Computed values

Task: estimate the r2SCAN meta-GGA result for monoclinic YMgAu₄ (C2/m).
Answer: average atomic basin volume of yttrium from Bader analysis 14.0 Å^3, average atomic basin volume of magnesium from Bader analysis 5.8 Å^3 and average atomic basin volume of gold from Bader analysis 24.1 Å^3

Q: What does r2SCAN meta-GGA give for orthorhombic YZrNi₁₀ (Pmmm)?
A: The magnetic moment at the Y site is -0.06 Bohr magnetons and the magnetic moment at the Zr site is -0.10 Bohr magnetons.

Task: estimate the r2SCAN meta-GGA result for rhombohedral Cs₂KSc₃F₁₂ (R3̄m).
Answer: valence-band hole effective mass within the ab plane 31 mₑ and m_h* (∥ c) 9.8 mₑ

Q: What does DFT (PBEsol) give for a cobalt substitutional on iron (12-fold site) in cubic Fe₅Al₈ (I4̄3m) (1 out of 10)?
A: The energy of substitution is -0.13 eV.

Task: estimate the r²SCAN with HSE06's shift result for non-crystalline Zr₀.₅₉Ta₀.₃₄Hf₀.₀₇O₂.₁₇ (remark: a learned potential made the glass).
Answer: theoretical optical band gap E_g from the Tauc plot 4.83 eV and index of refraction at 633 nm 2.159

Q: What does r2SCAN meta-GGA give for CsVS3 (P-1)?
A: The density of states N(E) averaged over approximately E_F ± 0.4 eV is 0.156 states/eV per atom, the electron spin polarization in an energy window around E_F is 77.14 % and the highest spin magnetic moment among all atomic sites is 0.965 Bohr magnetons.

Q: What does r²SCAN+D4 give for trigonal BaAlSb₂O₈ (P3̄m1)?
A: The E_f is -1.85 eV/atom.

Task: estimate the r²SCAN + SOC result for triclinic C₁₄H₁₅NO₄ (P1̄).
Answer: valence-band spin splitting 0.00 meV, linear spin-splitting coefficient for holes 0.00 eV Å, conduction-band spin splitting 0.00 meV and conduction-band spin-splitting constant α 0.00 eV Å

Task: estimate the r2SCAN meta-GGA result for the (110) surface plane of cubic Hf₄N (Pm3̄m) (top layer half a layer of Hf, then Hf₂N).
Answer: surface relaxation Δz of the outer Hf atoms (relative to the slab center, outward positive) -0.17 Å

Task: estimate the r²SCAN+U+rVV10 result for K2NiBr2Cl2 (Fmmm).
Answer: E_above_hull 131 meV per atom and mass density 2.90 g cm⁻³

Task: estimate the r2SCAN meta-GGA result for NbRhGa (P-62m).
Answer: mean imaginary dielectric constant ε₂ due to interband transitions at wavelengths of 800 to 2500 nm 30

Q: What does r2SCAN meta-GGA give for monoclinic Ca₃Au₃Al (C2/m)?
A: The Drude plasma energy ħΩ_p is 3.42 eV, the Fermi-surface rms average of v_F is 4.46 ×10⁵ m/s, the product of resistivity and mean free path is 20.6 ×10⁻¹⁶ Ω m², the ħω_p,min is 2.35 eV, the Drude plasma energy (maximum over directions) is 4.12 eV and the figure of merit ρλ along the optimal transport axis is 14.1 ×10⁻¹⁶ Ω m².